Rb3TaMn2As4 (space group Cm) was studied in r²SCAN+rVV10, where its energy above the lowest-energy combination of other phases equals 93 meV/atom.

Within DFT-r2SCAN, BaW3P3 (space group P6_3/m) is found to have an energy above the lowest-energy combination of other phases of 124 meV/atom and a density of states at the Fermi level of 0.65 per eV per atom.

Ca5Mn3Tc8O24 (space group R3) was studied in DFT-r2SCAN, where its energy above the lowest-energy combination of other phases equals 48 meV/atom.

Within DFT-r2SCAN, CsMoF4 (space group P2/m) is found to have an energy above the lowest-energy combination of other phases of -7 meV/atom.

RbKCa2P2 (space group P4/nmm) was studied in r²SCAN+rVV10, where its energy above the lowest-energy combination of other phases equals 0 meV/atom.

Within r²SCAN+rVV10, Cs2NiI4 (space group I4/mmm) is found to have an energy above the lowest-energy combination of other phases of 43 meV/atom.

Within r²SCAN+U, MnFeO3 (space group C2) is found to have an energy above the lowest-energy combination of other phases of 41 meV/atom.

Within r²SCAN+rVV10, Cs2NaP (space group P63/mmc) is found to have an energy above the lowest-energy combination of other phases of 2 meV/atom.

Within r²SCAN+rVV10, Tl5YS4 (space group P2/m) is found to have an energy above the lowest-energy combination of other phases of 41 meV/atom.

Within r²SCAN+rVV10, K2BaCrCl6 (space group P-1) is found to have an energy above the lowest-energy combination of other phases of 39 meV/atom.

Al2SiO2N2 (space group P2_1/m) was studied in DFT-r2SCAN, where its energy above the lowest-energy combination of other phases equals 64 meV/atom.

Cs2TlBiF6 (space group I4/m) was studied in r²SCAN+rVV10, where its energy above the lowest-energy combination of other phases equals 25 meV/atom.

Ba3Sr4V2O11 (space group I4/mmm) was studied in r²SCAN+U+rVV10, where its energy above the lowest-energy combination of other phases equals 32 meV/atom.

Within r²SCAN+U, La2ZnNiO5 (space group Ima2) is found to have an energy above the lowest-energy combination of other phases of 21 meV/atom.

Within DFT-r2SCAN, Rb2KPOS3 (space group Cm) is found to have an energy above the lowest-energy combination of other phases of 38 meV/atom.

KNa (space group P6_3/mmc) was studied in DFT-r2SCAN, where its energy above the lowest-energy combination of other phases equals 17 meV/atom and its density of states at the Fermi level equals 0.61 per eV per atom.